Sc6RhAg5 (Cmmm) was studied in DFT (r2SCAN), where its states at the Fermi level equals 0.68 per eV per atom. PtAu8Zn2 intermetallic (#12) was studied in DFT (r2SCAN), where its states at the Fermi level equals 0.30 per eV per atom. Within r2SCAN+rVV10, TaSbSe4 (#12) is found to have a states at the Fermi level of 0.18 per eV per atom. Within DFT (r2SCAN), cerium monosilicide (#62) is found to have a states at the Fermi level of 1.15 per eV per atom. nickel zinc phosphide (Ni2ZnP2) (#12) was studied in DFT (r2SCAN), where its states at the Fermi level equals 0.40 per eV per atom. Within DFT (r2SCAN), Ti2Cu intermetallic (#139) is found to have a states at the Fermi level of 0.45 per eV per atom. Sc3Pd2Zn intermetallic (#123) was studied in DFT (r2SCAN), where its states at the Fermi level equals 0.58 per eV per atom. Within DFT (r2SCAN), RhCu3 intermetallic (#221) is found to have a states at the Fermi level of 0.72 per eV per atom.